DFT results

PbSnO3 (lead metastannate) in #161
functional: LDA
volume of the conventional unit cell (hexagonal axes): 393.6 Å³
number of atoms in the cell: 30

SrBi4Fe5O15 in #1
functional: r²SCAN+U
unit cell volume (Z = 1): 331.5 Å³
volume per atom: 13.26 Å³

PdHfO4 in #30
functional: r²SCAN
cell volume V: 136.9 Å³
number of formula units Z: 2

Cd5S3Se2 in R3m
functional: PET-OMat-S (machine-learned potential)
unit-cell volume (hexagonal axes): 828.1 Å³
number of formula units Z: 3

Cd8O7Te in #225
functional: r²SCAN
unit-cell volume: 949.8 Å³
number of atoms in the cell: 64
volume per atom: 14.84 Å³

Cr2Ni9Sb in P4/mmm
functional: r²SCAN
unit cell volume (Z = 1): 138.2 Å³

NiFe in #166
functional: GGA-PBEsol
unit cell volume (hexagonal axes, 6 atoms): 64.44 Å³

Ti7Sn4 in #6
functional: r²SCAN
conventional cell volume (Z = 1): 214.9 Å³
volume per atom: 19.54 Å³

Cr in Im-3m
functional: MEAM (force field)
volume of the unit cell: 23.91 Å³
number of atoms in the cell: 2

Sr2IBr3 in #166
functional: r²SCAN+rVV10
conventional cell volume (hexagonal axes, 36 atoms): 1395 Å³
volume per atom: 38.74 Å³

GdIn3S6 in #11
functional: r²SCAN
cell volume (20 atoms): 438.0 Å³
volume per atom: 21.90 Å³

YGe3 in Cmcm
functional: r²SCAN
volume of the unit cell: 330.8 Å³
number of formula units Z: 4

PdIrSi2 in P4mm
functional: MACE-MPA-0 (machine-learned potential)
cell volume V: 56.08 Å³
number of atoms in the cell: 4

TaNbW2O8 in Pm
functional: r²SCAN
unit cell volume: 136.6 Å³
number of atoms in the cell: 12
volume per atom: 11.38 Å³

PdCu2Si in I4/mmm
functional: PET-OMat-S (machine-learned potential)
volume of the conventional unit cell: 102.9 Å³
number of formula units Z: 2

Li2ScVRh4 in #166
functional: GGA-PBE
unit cell volume (hexagonal axes, 24 atoms): 335.6 Å³

tetragonal hafnium oxide
functional: GGA-PBE
cell volume: 67.35 Å³
number of formula units Z: 2

Ga5P4Sb in #119
functional: GGA-PBEsol
unit cell volume (20 atoms): 432.4 Å³

CaPd5 in #191
functional: r²SCAN
cell volume V: 107.4 Å³
number of formula units Z: 1
volume per atom: 17.90 Å³

Ni2TaCo6Al3 in Pmm2
functional: EAM (force field)
unit cell volume (Z = 1): 153.6 Å³

IrAuF6 in #148
functional: r²SCAN
unit cell volume (hexagonal axes): 330.1 Å³
number of formula units Z: 3

Gd2Co2Al in #71
functional: r²SCAN
unit cell volume (Z = 2): 192.1 Å³
volume per atom: 19.21 Å³

LiRh2Al in Fm-3m
functional: r²SCAN
volume of the conventional unit cell (16 atoms): 202.3 Å³
volume per atom: 12.64 Å³

CsIrS2 in R3m
functional: HSE
conventional cell volume (hexagonal axes, 12 atoms): 267.5 Å³

SrPd2SnP in #42
functional: GGA-PBEsol
volume of the unit cell: 401.6 Å³
number of atoms in the cell: 20
volume per atom: 20.08 Å³

Au5Sn in #155
functional: PET-OMAD-S (machine-learned potential)
unit cell volume (hexagonal axes): 320.5 Å³
number of atoms in the cell: 18

SrAsF in #63
functional: PET-MAD-S 1.6 (machine-learned potential)
unit cell volume: 249.1 Å³
number of formula units Z: 4

KLiCu2Br4 in #23
functional: HSE
volume of the unit cell: 469.8 Å³
number of formula units Z: 2

AgS in C2/c
functional: r²SCAN
unit-cell volume: 159.3 Å³
number of formula units Z: 4
volume per atom: 19.91 Å³

V4Os2BeGe in #6
functional: r²SCAN
unit cell volume: 102.2 Å³
number of atoms in the cell: 8

Co3AlNi2 in #156
functional: PET-OMat-S (machine-learned potential)
unit cell volume: 67.64 Å³
number of atoms in the cell: 6

L12 TiNi3 in #221
functional: MEAM (force field)
volume of the unit cell (4 atoms): 47.96 Å³
volume per atom: 11.99 Å³